DFT results

CsAgAlF6 (C2) (on the lattice of RbAgAlF6) was studied in DFT (PBEsol) (remark: without LO-TO splitting), where its highest Γ-point phonon frequency equals 616 cm^-1.
Within r2SCAN+rVV10, 1T-PtS$_{2}$ (at a temperature of 300 K) is found to have a 50% quantile of the κ$_{L}$-weighted phonon frequency distribution of 90 cm^-1 and a 90% quantile of the κ$_{L}$-weighted phonon frequency distribution of 139 cm^-1.
Within r2SCAN+U, manganese tungsten oxide(110) surface (#13) (O termination above O) is found to have a surface energy of 0.88 J/m².
Ba2 Bi1 Ca2 O1 P1 (I4mm, No. 107) was studied in HSE06 + spin-orbit coupling, where its Seebeck coefficient along a at zero doping and T = 900 K equals 2 μV/K, its S$_{c}$ (undoped, 300 K) equals -514 μV/K, its S$_{c}$ (undoped, 600 K) equals -376 μV/K and its S$_{c}$ (undoped, 900 K) equals -292 μV/K.
The In 3d5/2 core level of indium tungsten oxide In$_{6}$WO$_{12}$ (R$\bar{3}$, No. 148) was studied in hybrid DFT (HSE06), where its core-electron binding energy (CEBE) measured from the VB top equals 439.14 eV.
Within DFT (r2SCAN), Ru4Si3 (Pnma) (at 600 K) is found to have a third-order anharmonic force in classically sampled thermal configurations as a percent of the harmonic force of 23, a percentage of the inverse lifetime of heat-carrying phonons due to four-phonon collisions of 13 and a percentage of lattice thermal conductivity from wave-like tunnelling of 34.
the praseodymium rhenium silicide PrRe$_{4}$Si$_{2}$ (Cmmm, No. 65) was studied in DFT (r2SCAN), where its mean Bader charge on praseodymium atoms equals 1.60 e, its mean Bader charge on rhenium atoms equals -0.17 e and its mean Bader charge on silicon atoms equals -0.46 e.
Si0.15625Ge0.84375/Si0.9375Sn0.0625 on Si(001) was studied in HSE06 + spin-orbit coupling, where its conduction band discontinuity ΔE$_{c}$ (positive if higher in Si$_{0.9375}$Sn$_{0.0625}$) equals -0.338 eV, its valence band discontinuity ΔE$_{v}$ (positive if higher in Si$_{0.15625}$Ge$_{0.84375}$) equals 0.632 eV, its calculated E$_{g}$(Si$_{0.15625}$Ge$_{0.84375}$) equals 0.552 eV and its calculated E$_{g}$(Si$_{0.9375}$Sn$_{0.0625}$) equals 0.846 eV.